Within PET-OMAD-S+D3(BJ) (machine-learned potential), Cd<sub>2</sub>MgS<sub>3</sub> (space group P6<sub>3</sub>mc) is found to have a volume of the unit cell of 279.8 Å³, a number of formula units Z of 2 and a volume per atom of 23.31 Å³.
LiNa<sub>5</sub>O<sub>6</sub> (space group R32) was studied in GGA-PBEsol, where its volume of the unit cell (hexagonal axes) equals 439.9 Å³, its number of formula units Z equals 3 and its volume per atom equals 12.22 Å³.
Within r2SCAN+rVV10, K<sub>2</sub>GeSe<sub>4</sub> (space group P2<sub>1</sub>/c) is found to have a volume of the unit cell (28 atoms) of 831.9 Å³.
Sn<sub>2</sub>InMgSr (space group I-4m2) was studied in r2SCAN meta-GGA, where its volume of the unit cell (10 atoms) equals 289.8 Å³.
In<sub>3</sub>P<sub>2</sub>As (space group P3m1) was studied in r2SCAN meta-GGA, where its volume of the unit cell (6 atoms) equals 159.8 Å³ and its volume per atom equals 26.63 Å³.
Ba2CeMoO6 (space group I4/m, No. 87) was studied in r2SCAN+U, where its volume of the unit cell (20 atoms) equals 308.2 Å³.
Hg<sub>2</sub>CdS<sub>3</sub> (space group Cc) was studied in MACE-MPA-0+D3(BJ) (machine-learned potential), where its volume of the unit cell equals 619.9 Å³, its number of formula units Z equals 4 and its volume per atom equals 25.83 Å³.
CsKS2 (space group Imm2) was studied in r2SCAN meta-GGA, where its volume of the unit cell equals 311.0 Å³ and its number of formula units Z equals 2.
Pd2Cu3Ag2 (space group Cm) was studied in PET-OMat-S (machine-learned potential), where its volume of the unit cell equals 203.7 Å³, its number of formula units Z equals 2 and its volume per atom equals 14.55 Å³.
Pd<sub>2</sub>Na (space group P6<sub>3</sub>/mmc) was studied in r2SCAN meta-GGA, where its volume of the unit cell (Z = 4) equals 213.6 Å³.
Co<sub>3</sub>LuB<sub>2</sub> (space group P6/mmm) was studied in CHGNet 0.3.0 (machine-learned potential), where its volume of the unit cell equals 63.92 Å³, its number of atoms in the cell equals 6 and its volume per atom equals 10.65 Å³.
triclinic niobium trisulfide was studied in r2SCAN+rVV10, where its volume of the unit cell equals 307.4 Å³ and its number of atoms in the cell equals 16.
Within HSE06 hybrid DFT, Ga<sub>2</sub>SiTe (space group I-42d) is found to have a volume of the unit cell (16 atoms) of 415.8 Å³ and a volume per atom of 25.99 Å³.
PtCuOSe (space group R3m) was studied in optB86b-vdW, where its volume of the unit cell (hexagonal axes, 12 atoms) equals 173.0 Å³.
In<sub>2</sub>ZnCl<sub>4</sub> (space group P2<sub>1</sub>) was studied in r2SCAN+rVV10, where its volume of the unit cell equals 386.1 Å³ and its number of atoms in the cell equals 14.
Pd<sub>2</sub>BaSb (space group R-3m) was studied in HSE06 hybrid DFT, where its volume of the unit cell (hexagonal axes) equals 310.9 Å³ and its number of formula units Z equals 3.
Within GGA-PBEsol, antifluorite Mg2Ge (space group Fm-3m) is found to have a volume of the unit cell of 257.5 Å³, a number of formula units Z of 4 and a volume per atom of 21.46 Å³.
Ca2AuAg (space group Fm-3m) was studied in GGA-PBEsol, where its volume of the unit cell equals 372.6 Å³ and its number of atoms in the cell equals 16.
magnesioferrite (magnesium ferrite) was studied in rigid-ion Morse (force field) (remark: not the ground state), where its volume of the unit cell equals 578.8 Å³, its number of atoms in the cell equals 56 and its volume per atom equals 10.34 Å³.
Within GGA-PBE, Zn<sub>2</sub>Rh<sub>2</sub>Th (space group I4/mmm) is found to have a volume of the unit cell (10 atoms) of 182.6 Å³.
Within DFT-LDA, Sn<sub>3</sub>Cd<sub>3</sub>Se<sub>2</sub>Te<sub>4</sub> (space group C2/m) is found to have a volume of the unit cell of 645.4 Å³ and a number of formula units Z of 2.
Ba2UAu2S5 (space group C2/m) was studied in r2SCAN meta-GGA (remark: doubtful: the cell isn't fully relaxed), where its volume of the unit cell equals 506.9 Å³, its number of formula units Z equals 2 and its volume per atom equals 25.34 Å³.
Within GGA-PBEsol, Cu3NbO8Ta (space group P1, No. 1) (remark: not the ground state) is found to have a volume of the unit cell of 148.9 Å³ and a number of formula units Z of 1.
In<sub>2</sub>Lu<sub>6</sub>O (space group Fm-3m) was studied in GGA-PBEsol, where its volume of the unit cell (36 atoms) equals 802.5 Å³.